Calculated properties

Q: What does r²SCAN give for CuTl2Cl3F (Cmmm, orthorhombic)?
A: The magnitude of the Cu spin magnetic moment with spin-orbit coupling is 0.63 μ_B.

Q: What does r2SCAN+rVV10 and r2SCAN give for magnesium aluminum telluride (MgAl2Te4) (I-42m, tetragonal)?
A: The maximum longitudinal piezoelectric stress coefficient is 0.13 C m⁻², the highest longitudinal piezoelectric charge constant d is 2.8 pC/N, the max. shear d coefficient is 5.3 pC/N, the hydrostatic piezoelectric strain coefficient (magnitude) is 0.0 pC/N, the maximum longitudinal piezoelectric voltage coefficient is 36.4 mV m/N and the square of the maximum thickness-mode electromechanical coupling factor is 0.3 %.

Q: What does r²SCAN give for strontium magnesium tetrafluoride (Cmc2_1, orthorhombic)?
A: The electron Fröhlich coupling constant is 5.37, the electron-polaron binding energy Eb is 238 meV, the conduction-band polaron mass is 2.8 m0 and the ⟨ħω_LO⟩ is 41 meV.

Task: estimate the PBEsol+DMFT result for Hf2ZrVN4 (Pmmm) (at 12 GPa).
Answer: largest long-lived d-shell local moment in the paramagnetic state 2.001 μ_B and maximum equal-time d-shell moment 2.448 μ_B